Q: What does MACE-MPA-0 (machine-learned potential) give for C11b WSi2?
A: The cell volume V is 81.06 Å³ and the number of atoms in the cell is 6.

Task: estimate the DFT (PBEsol) result for S [P3221].
Answer: volume of the conventional unit cell (3 atoms) 73.94 Å³

Q: What does SevenNet-0 (machine-learned potential) give for epsilon-HFeO2 [Pmn2_1]?
A: The volume of the unit cell is 68.85 Å³ and the number of atoms in the cell is 8.

Task: estimate the r2SCAN+D3 result for monoclinic Li2CO3.
Answer: cell volume 226.1 Å³ and number of formula units Z 4

Task: estimate the r2SCAN+rVV10 result for InSnBSe5 [C2/m].
Answer: unit cell volume (32 atoms) 801.0 Å³

Task: estimate the r2SCAN+rVV10 result for PtGeTe [Pca21].
Answer: unit cell volume 247.4 Å³ and number of atoms in the cell 12

Task: estimate the r2SCAN+D4 result for BiCdO2(IO3) [Aem2].
Answer: cell volume V (Z = 8) 1123 Å³

Task: estimate the BLYP result for Pt3Zn3Sn2 [Pm] (remark: doubtful: it relaxed to a cell whose proportions differ from the given one's by over 8%).
Answer: unit cell volume (8 atoms) 154.2 Å³

Task: estimate the DFT (PBE) result for delta-TiH2.
Answer: volume of the unit cell 86.51 Å³, number of formula units Z 4 and volume per atom 7.209 Å³

Q: What does DFT (r2SCAN) give for CaPO3F [P-3m1]?
A: The cell volume (12 atoms) is 172.3 Å³ and the volume per atom is 14.36 Å³.

Task: estimate the r2SCAN+U result for CsPuSnI6 [P312].
Answer: unit cell volume (Z = 1) 486.9 Å³ and volume per atom 54.10 Å³

Task: estimate the DFT (r2SCAN) result for La5Ag4Zn [P4/mmm].
Answer: cell volume V 274.8 Å³ and number of formula units Z 1

Q: What does DFT (r2SCAN) give for Nb4Li3 [P6/mmm]?
A: The volume of the conventional unit cell is 115.8 Å³ and the number of atoms in the cell is 7.

Task: estimate the DFT (PBEsol) result for rock-salt PbTe.
Answer: cell volume (Z = 4) 270.9 Å³

Task: estimate the DFT (r2SCAN) result for SrO [P6_3/mmc].
Answer: cell volume V 68.06 Å³ and number of atoms in the cell 4

Task: estimate the DFT (r2SCAN) result for Co2Ag2Cu [R3m].
Answer: volume of the unit cell (hexagonal axes, Z = 3) 207.4 Å³

Task: estimate the rVV10 result for C16H4F6P2S2 [P-1] (remark: doubtful: the cell isn't fully relaxed).
Answer: cell volume V 369.1 Å³ and number of atoms in the cell 30

Task: estimate the DFT (LDA) result for Pd [Fm-3m].
Answer: conventional cell volume (4 atoms) 56.60 Å³ and volume per atom 14.15 Å³

Task: estimate the RPBE result for A7 Sb.
Answer: cell volume V (hexagonal axes, 6 atoms) 200.8 Å³

Q: What does DFT (r2SCAN) give for LaAgGaTaO6 [P2_1]?
A: The unit cell volume is 239.2 Å³ and the number of formula units Z is 2.

Q: What does PBE+D3(BJ) give for Au2Ga2Se3Te [P3m1]?
A: The unit-cell volume is 203.6 Å³ and the number of formula units Z is 1.

Task: estimate the DFT (LDA) result for rock-salt GeS.
Answer: unit cell volume 147.8 Å³ and number of formula units Z 4

Task: estimate the vdW-DF-cx result for Sr3SiSe [P3m1].
Answer: volume of the unit cell (Z = 1) 167.5 Å³

Task: estimate the MACE-MPA-0 (machine-learned potential) result for BaCaAg2Sn2 [C2].
Answer: cell volume 338.3 Å³, number of atoms in the cell 12 and volume per atom 28.19 Å³

Q: What does r2SCAN+rVV10 give for Cs7LiPb8 [Pa-3]?
A: The unit cell volume (64 atoms) is 3047 Å³.

Task: estimate the DFT (PBEsol) result for Pt2Si [I4/mmm].
Answer: conventional cell volume 91.80 Å³ and number of atoms in the cell 6

Q: What does PET-OMat-S (machine-learned potential) give for ScAlSi [P-6m2]?
A: The unit cell volume (3 atoms) is 53.30 Å³.

Task: estimate the DFT (PBEsol) result for Ni3Cu3Si2 [Pmm2].
Answer: cell volume V (8 atoms) 87.29 Å³

Task: estimate the PET-OMat-S (machine-learned potential) result for Cs2MnPtI6 [P-3m1].
Answer: cell volume V 413.8 Å³ and number of formula units Z 1

Q: What does SOGGA give for RuRh [Pmmn]?
A: The unit cell volume (4 atoms) is 53.14 Å³.

Q: What does DFT (r2SCAN) give for CeCrB4 [Cmmm]?
A: The unit cell volume is 246.2 Å³ and the number of formula units Z is 4.

Task: estimate the r2SCAN+D3(BJ) result for CTe2 [Pnma].
Answer: unit-cell volume 418.1 Å³ and number of formula units Z 4